Computed values

CuAu-I ordered In0.5Ga0.5As in P-4m2, No. 115, hydrogen-hydrogen pair (H_i–H_i), an ordered alloy
functional: DFT-HSE06
binding energy (positive if they attract) (Fermi level at the valence band's top): 0.17 eV
binding energy (positive if they attract) (Fermi level at mid-gap): 0.80 eV
binding energy (positive if they attract) (Fermi level at the conduction band's bottom): 1.42 eV
binding energy (positive if they attract) (between neutral defects): 1.42 eV